Computed values

## Ag2 Mg1 Sr2 [#12]
DFT (r2SCAN) results
E<sub>hull</sub>: 14 meV atom⁻¹
cohesive energy (E<sub>coh</sub>): 2.45 eV atom⁻¹
density of states at the Fermi energy: 0.52 per eV per atom
bare linear specific-heat coefficient γ<sub>b</sub>: 6.10 mJ/(mol K²)
calculated density: 4.62 g/cm³

## LaB2C2 [P4/mbm]
DFT (r2SCAN) results
E<sub>hull</sub>: 0.0 meV atom⁻¹
cohesive energy (E<sub>coh</sub>): 6.83 eV atom⁻¹
density of states at the Fermi energy: 0.18 per eV per atom
bare linear specific-heat coefficient γ<sub>b</sub>: 2.10 mJ/(mol K²)
calculated density: 5.27 g/cm³

## Ca2Ir2ZnGa3 [Cm]
DFT (r2SCAN) results
E<sub>hull</sub>: 39 meV atom⁻¹
cohesive energy (E<sub>coh</sub>): 4.15 eV atom⁻¹
density of states at the Fermi energy: 0.48 per eV per atom
bare linear specific-heat coefficient γ<sub>b</sub>: 8.96 mJ/(mol K²)
calculated density: 7.96 g/cm³
ΔE<sub>f</sub> with SOC: -0.586 eV atom⁻¹

## Y6 Zn23 [#225]
DFT (r2SCAN) results
E<sub>hull</sub>: 19 meV atom⁻¹
cohesive energy (E<sub>coh</sub>): 2.38 eV atom⁻¹
density of states at the Fermi energy: 0.31 per eV per atom
bare linear specific-heat coefficient γ<sub>b</sub>: 21.2 mJ/(mol K²)
calculated density: 6.82 g/cm³

## Al2 Nb1 Ta2 [#127]
DFT (r2SCAN) results
E<sub>hull</sub>: 72 meV atom⁻¹
cohesive energy (E<sub>coh</sub>): 6.18 eV atom⁻¹
density of states at the Fermi energy: 0.31 per eV per atom
bare linear specific-heat coefficient γ<sub>b</sub>: 3.70 mJ/(mol K²)
calculated density: 10 g/cm³
ΔE<sub>f</sub> with SOC: -0.272 eV atom⁻¹

## Tm2Fe17C3 [R-3m]
DFT (r2SCAN) results
E<sub>hull</sub>: 50 meV atom⁻¹
density of states at the Fermi energy: 0.52 per eV per atom
bare linear specific-heat coefficient γ<sub>b</sub>: 27.1 mJ/(mol K²)
calculated density: 8.11 g/cm³
total magnetization excluding 4f moments: 41.80 μB per formula unit

## Ga1 Ru5 Ti4 [#123]
DFT (r2SCAN) results
E<sub>hull</sub>: 12 meV atom⁻¹
cohesive energy (E<sub>coh</sub>): 6.09 eV atom⁻¹
density of states at the Fermi energy: 0.21 per eV per atom
bare linear specific-heat coefficient γ<sub>b</sub>: 5.0 mJ/(mol K²)
calculated density: 8.94 g/cm³

## HfTi5Ga2O2 [Amm2]
PBEsol+DMFT results
electronic specific heat coefficient C<sub>el</sub>/T: 19.31 mJ/(mol K²)

## Al1 Mo1 Ti2 [#225]
PET-OMAD-S (machine-learned potential) results
softest optical mode frequency at q = 0 (negative if unstable): 177.1 cm-1
average linear thermal expansion coefficient at room temperature: 8.088 ppm/°C
Grüneisen coefficient at a temperature of 300 K: 1.488
heat capacity C<sub>p</sub> at room temperature: 90.92 J/(mol K)
absolute entropy at 298.15 K: 105.48 J/(mol K)

## Ag1 Cd1 La1 [#187]
DFT (r2SCAN) results
E<sub>hull</sub>: 0.0 meV atom⁻¹
cohesive energy (E<sub>coh</sub>): 2.98 eV atom⁻¹
density of states at the Fermi energy: 0.55 per eV per atom
bare linear specific-heat coefficient γ<sub>b</sub>: 3.84 mJ/(mol K²)
calculated density: 7.79 g/cm³

## Cu1 In1 Mg1 [#216]
DFT (PBEsol) results
softest optical mode frequency at q = 0 (negative if unstable): 153.6 cm-1
average linear thermal expansion coefficient at room temperature: 17.04 ppm/°C
Grüneisen coefficient at a temperature of 300 K: 1.622
heat capacity C<sub>p</sub> at room temperature: 73.92 J/(mol K)
absolute entropy at 298.15 K: 109.56 J/(mol K)

## Ca1 Co1 Fe1 Ge2 [#119], cell parameters taken from CaIrFeGe<sub>2</sub>
PBEsol+DMFT results
electronic specific heat coefficient C<sub>el</sub>/T: 13.080 mJ/(mol K²)

## Pd4 W1 [#87]
PBEsol+DMFT results
electronic specific heat coefficient C<sub>el</sub>/T: 9.740 mJ/(mol K²)

## Ga1 Sc1 Ti1 [#129]
DFT (r2SCAN) results
E<sub>hull</sub>: 10 meV atom⁻¹
cohesive energy (E<sub>coh</sub>): 4.36 eV atom⁻¹
density of states at the Fermi energy: 0.60 per eV per atom
bare linear specific-heat coefficient γ<sub>b</sub>: 4.23 mJ/(mol K²)
calculated density: 4.71 g/cm³

## amorphous Si50K29Na21 oxide
r2SCAN+rVV10 results
remark: a learned potential made the glass
S<sub>vib</sub> at room temperature: 2.41 k_B per atom
zero-point vibrational energy: 82.2 meV atom⁻¹

## η-Mo<sub>4</sub>Ni<sub>2</sub>C
DFT (r2SCAN) results
E<sub>hull</sub>: 0.0 meV atom⁻¹
cohesive energy (E<sub>coh</sub>): 5.73 eV atom⁻¹
density of states at the Fermi energy: 0.66 per eV per atom
bare linear specific-heat coefficient γ<sub>b</sub>: 10.92 mJ/(mol K²)
calculated density: 9.61 g/cm³